First-principles data

[DFT (r2SCAN)] orthorhombic TmCoGe [Pnma, #62]: shear modulus = 71.9 GPa, Young's modulus = 175 GPa, Poisson ratio = 0.22, density = 9.79 g/cm³, hydrostatic bulk modulus = 103 GPa, universal anisotropy index = 0.30
[DFT (r2SCAN)] cubic Ca3Ga2Ge3O12 [Ia-3d, #230]: vibrational free energy (50 K) = 72 meV/atom, vibrational free energy (100 K) = 71 meV/atom, vibrational free energy (200 K) = 64 meV/atom, vibrational free energy (298 K) = 49 meV/atom, vibrational free energy (600 K) = -29 meV/atom, vibrational free energy (1000 K) = -188 meV/atom
[hybrid DFT (HSE06)] orthorhombic HfZrN2 [Pmmn, #59], (001) surface plane, t_film = 16.3 Å (remark: doubtful: it includes the strain energy of another functional's geometry): surface energy = 2.12 J/m²
[DFT (r2SCAN)] 4H-SiC, Ge_Si–F_C center: binding energy (positive if they attract) (F_C(+3) + Ge_Si(0) → F_C–Ge_Si(+3)) = 0.18 eV, binding energy (positive if they attract) (F_C(+1) + Ge_Si(0) → F_C–Ge_Si(+1)) = 0.58 eV, binding energy (positive if they attract) (F_C(0) + Ge_Si(0) → F_C–Ge_Si(0)) = 0.57 eV, binding energy (positive if they attract) (F_C(-1) + Ge_Si(0) → F_C–Ge_Si(-1)) = 0.61 eV
[r2SCAN+D3(BJ)] monoclinic Tl2Al2Se3Te [Pm, #6] (remark: doubtful: it includes the strain energy of another functional's geometry): formation energy = -0.55 eV per atom
[r2SCAN+rVV10] Cu2CdGeTe2Se2 [C2]: hole mass (at 21° from the normal to the ab plane) = 0.26 m_e, hole mass (along b) = 0.53 m_e, hole mass (at 21° from a) = 1.6 m_e
[DFT (r2SCAN)] rhombohedral Mg2RhCu2 [R-3m, #166]: absorption of a small sphere in water (400 to 700 nm) = 24 μm²/μm³, absorption of a small sphere in water (700 to 1350 nm) = 4.8 μm²/μm³
[DFT (r2SCAN)] tetragonal VCo2Rh [P4/mmm, #123]: shear modulus = 115 GPa, Young's modulus = 291 GPa, Poisson ratio = 0.27, density = 9.36 g/cm³, hydrostatic bulk modulus = 206 GPa, universal anisotropy index = 1.3
[DFT (r2SCAN)] cubic Ca2Rh2O7 [Fd-3m, #227]: mean Bader charge (Ca) = 1.60 e, mean Bader charge (Rh) = 1.85 e, mean Bader charge (O) = -0.99 e
[DFT (r2SCAN)] tetragonal Mg3Pt12Si [P4/mmm, #123]: resistivity times mean free path along worst axis = 15.3 ×10⁻¹⁶ Ω m²
[r2SCAN+rVV10] trigonal PtP2O6F2 [P-3, #147]: hole mass (in the ab plane) = 7.5 m_e, hole mass (along c) = 23 m_e
[DFT (r2SCAN)] CsRb3Au2Bi2 [Pm]: computed band gap = 1.07 eV
[AM05] rhombohedral Sn5SSe2Te2 [R3m, #160] (remark: doubtful: the gap is so narrow that the bands may be inverted): electron effective mass = 0.12 electron masses
[r2SCAN+rVV10] monoclinic Sr2AuSb2 [C2/m, #12]: sunlight absorbed by an opaque piece = 59 %, daylight through a 10 nm film = 27 %, width of hyperbolic range = 0.00 eV, mean interband ε2 from 800 to 2500 nm = 6.3
[DFT (r2SCAN)] cubic Li3Cu4F12 [Im-3, #204]: reflectance (450 nm) = 2 %, reflectance (550 nm) = 4 %, reflectance (633 nm) = 1 %, reflectance (650 nm) = 0.0 %
[DFT (r2SCAN)] monoclinic Ca8Pd2Al [C2/m, #12]: nearest neighbours (Ca–Pd) = 3.02 Å, nearest neighbours (Ca–Al) = 3.26 Å
[DFT (r2SCAN)] monoclinic Sr2CaRhO6 [P21/c, #14], T = 600 K: frequency below which heat is carried in 100 nm grains (50%) = 60 cm-1, frequency below which heat is carried in 100 nm grains (90%) = 284 cm-1
[DFT (r2SCAN)] orthorhombic Rb2CuBr3 [Pnma, #62], S_Br (site 1 of 3), substitution level 1/24: lattice constant a = 13.13 Å, lattice constant b = 4.432 Å, lattice constant c = 13.65 Å, mean distance from the doped site to its nearest neighbour = 2.091 Å, change in volume per atom = 0.517 %
[strained cells' stresses (r2SCAN+rVV10)] monoclinic Tl2HfTe3 [P21/m, #11], temperature: 600, bands: hse06, carriers: holes, doping: 19: longitudinal modulus, as AMSET was given it = 53 GPa
[r2SCAN+U] rhombohedral Ca4MnF10 [R-3m, #166]: gap slope with pressure = 8.1 meV/GPa, computed gap slope with log volume = -0.75 eV, computed least direct gap slope with log volume = -0.78 eV, log moment slope with log volume = 0.03, hydrostatic bulk modulus = 93.5 GPa
[HSE06 + SOC] tetragonal Mg2SnSiN4 [I-42m, #121], conduction electrons: highest power factor over relaxation time (300 K) = 2.1 ×10¹⁰ W/(m K² s), highest power factor over relaxation time (600 K) = 5.8 ×10¹⁰ W/(m K² s), highest power factor over relaxation time (900 K) = 10 ×10¹⁰ W/(m K² s)
[r2SCAN with HSE06 band edges] monoclinic Ca2V2O7 [C2/m, #12], Va_O, 2c site at fractional coordinates (0, 0, 0.5), growth optimized for forming this defect (remark: further charges may be stable): formation energy with Fermi level in mid gap = -0.81 eV
[DFT (r2SCAN)] trigonal Rb3Na(CO3)2 [P-3m1, #164]: electron effective mass = 0.58 electron masses
[DFT (r2SCAN)] cubic UAs [Pm-3m, #221]: magnetic moment = 1.49 μB per atom